First-principles data

r2SCAN+U gives NiV<sub>2</sub>O<sub>6</sub> [Amm2] a cell volume (Z = 2) of 260.1 Å³. MACE-MPA-0 (machine-learned potential) predicts that Zr<sub>2</sub>Ag<sub>2</sub>GaAl [P-6m2] has a cell volume of 111.9 Å³, a number of formula units Z of 1 and a volume per atom of 18.65 Å³. r²SCAN gives BaRhIr<sub>2</sub>Ga<sub>4</sub> [R-3m] a cell volume (hexagonal axes, 24 atoms) of 448.8 Å³. AM05 gives Ti3ZrO8 [Amm2] a cell volume of 269.8 Å³ and a number of formula units Z of 2. PET-OMat-S (machine-learned potential) gives Mn<sub>2</sub>NiGe [P4/mmm] a cell volume of 49.01 Å³ and a number of atoms in the cell of 4. GGA-PBEsol predicts that Ta<sub>3</sub>NbMo<sub>4</sub> [P4/mmm] has a cell volume of 130.5 Å³ and a number of formula units Z of 1. MACE-MPA-0 (machine-learned potential) predicts that Pb<sub>8</sub>S<sub>3</sub>Se<sub>5</sub> [Pm] has a cell volume of 467.7 Å³ and a number of formula units Z of 1. r²SCAN predicts that YPtSn [P-62m] has a cell volume (9 atoms) of 194.9 Å³. r²SCAN gives Ga<sub>3</sub>Al<sub>2</sub>Sb<sub>5</sub> [Imm2] a cell volume of 582.8 Å³, a number of formula units Z of 2 and a volume per atom of 29.14 Å³. r2SCAN+rVV10 gives Tb2TeSe2 [Immm] a cell volume (10 atoms) of 318.4 Å³. PW91 gives ZnTlGe [P63mc] a cell volume of 159.2 Å³ and a number of formula units Z of 2. LDA gives Ga2AlSb3 [Imm2] a cell volume of 340.6 Å³ and a number of formula units Z of 2. r²SCAN predicts that Mn2RhPt [Pmmm] has a cell volume (Z = 1) of 56.76 Å³. r²SCAN predicts that hcp Sc has a cell volume (2 atoms) of 49.96 Å³. vdW-DF3-opt2 predicts that ordered Ba<sub>0.5</sub>Sr<sub>0.5</sub>F<sub>2</sub> [R-3m] has a cell volume (hexagonal axes, 18 atoms) of 322.2 Å³. r2SCAN+D4 gives spinel CdIn<sub>2</sub>O<sub>4</sub> a cell volume (Z = 8) of 773.2 Å³ and a volume per atom of 13.81 Å³. HSE06 gives Ni<sub>2</sub>VSi<sub>3</sub> [P-4m2] a cell volume of 78.56 Å³ and a number of atoms in the cell of 6. MEAM (force field) predicts that Co<sub>2</sub>Cu [I4/mmm] has a cell volume of 68.59 Å³ and a number of atoms in the cell of 6. r²SCAN gives BaIn<sub>4</sub>GeSi<sub>2</sub> [P4/mmm] a cell volume (Z = 1) of 209.0 Å³. PET-OMat-S (machine-learned potential) gives CdZnSe<sub>2</sub> [P6<sub>3</sub>mc] a cell volume of 213.7 Å³ and a number of formula units Z of 2. MACE-MPA-0 (machine-learned potential) gives GeSi<sub>3</sub>O<sub>8</sub> [C2] a cell volume of 376.9 Å³ and a number of formula units Z of 2. r²SCAN gives Cs<sub>2</sub>PbZn<sub>2</sub>S<sub>4</sub> [C2/m] a cell volume of 502.0 Å³, a number of atoms in the cell of 18 and a volume per atom of 27.89 Å³. r²SCAN predicts that Pb<sub>2</sub>VO<sub>4</sub> [I4/mmm] has a cell volume (14 atoms) of 189.3 Å³ and a volume per atom of 13.52 Å³. HSE06 gives Hg<sub>2</sub>WTe<sub>2</sub>O<sub>8</sub> [P-1] a cell volume (Z = 2) of 532.7 Å³.